[PET-OMAD-S (machine-learned potential)] HgSiN2 (space group I-42d): unit-cell volume (Z = 4) = 193.7 Å³
[r²SCAN] Pd6Zn3In (space group P21/m): unit-cell volume = 296.2 Å³, number of atoms in the cell = 20, volume per atom = 14.81 Å³
[r2SCAN0] YAuGe (space group P63mc): unit-cell volume = 123.8 Å³, number of atoms in the cell = 6
[LAK] filled skutterudite LaOs4Sb12: unit-cell volume (Z = 2) = 859.9 Å³
[r²SCAN] Sc3WC3 (space group Cmcm): unit-cell volume = 394.8 Å³, number of formula units Z = 4
[LAK] Pb3SnO (space group Pm-3m): unit-cell volume = 139.6 Å³, number of atoms in the cell = 5, volume per atom = 27.92 Å³
[r²SCAN] Sr3PdAl3Ge2 (space group P-62m): unit-cell volume (Z = 1) = 207.6 Å³
[r²SCAN] Ba5SrAuScHf2Ti2O18 (space group Imm2): unit-cell volume = 813.0 Å³, number of formula units Z = 2, volume per atom = 13.55 Å³